- caesium dithionate [P63mc]: hybrid DFT (HSE06) computed least direct gap 6.95 eV, computed band gap with spin-orbit coupling 6.95 eV
- Au2BaGeSSe3 [P1]: GW (G0W0@r²SCAN) computed least direct gap 1.63 eV, quasiparticle weight at valence top 0.78, quasiparticle weight at conduction bottom 0.80, computed band gap with spin-orbit coupling 1.57 eV
- Cl6InKNa2 [R3]: hybrid DFT (HSE06) computed least direct gap 5.31 eV, computed band gap with spin-orbit coupling 5.23 eV
- tricalcium borate [R-3c]: hybrid DFT (HSE06) computed least direct gap 6.77 eV, computed band gap with spin-orbit coupling 6.75 eV
- BaCuSbSe3 [P21/m]: hybrid DFT (HSE06) computed least direct gap 1.39 eV, computed band gap with spin-orbit coupling 1.25 eV, computed least direct gap with spin-orbit coupling 1.26 eV
- Cu2FeO2(BO3) [P21/c]: hybrid DFT (HSE06) computed least direct gap 3.19 eV
- AgGaTe3Zn [I-42d]: hybrid DFT (HSE06) computed least direct gap 1.30 eV, computed band gap with spin-orbit coupling 1.05 eV, density 5.73 g/cm³, energy above competing phases 9 meV/atom
- BrCl5CrCs2 [Fmm2]: hybrid DFT (HSE06) computed least direct gap 0.28 eV
- Br6CdIn2Pb [P4mm]: hybrid DFT (HSE06) computed least direct gap 3.42 eV, computed band gap with spin-orbit coupling 2.54 eV, computed least direct gap with spin-orbit coupling 2.95 eV
- CsZnNpTe3 [Cmcm]: r²SCAN+rVV10 computed least direct gap 0.85 eV
- GeIn2Li2S6 [Cc], r²SCAN-relaxed geometry: LC-ωPBE computed least direct gap 8.08 eV [experiment: band gap 3.45 eV]
- Br6HgRbTa [P-31c]: r²SCAN+rVV10 computed least direct gap 1.07 eV, computed band gap with spin-orbit coupling 0.98 eV
- C4Na2Pd [C2/m]: HSEsol computed least direct gap 2.78 eV, density 3.13 g/cm³, energy above competing phases 412 meV/atom
- Cs3I4Tl [R-3m]: hybrid DFT (HSE06) computed least direct gap 4.16 eV
- RhSF [P21/c]: hybrid DFT (HSE06) computed least direct gap 1.80 eV, computed band gap with spin-orbit coupling 1.58 eV
- CsIn2NpBr6 [R3]: hybrid DFT (HSE06) computed least direct gap 3.63 eV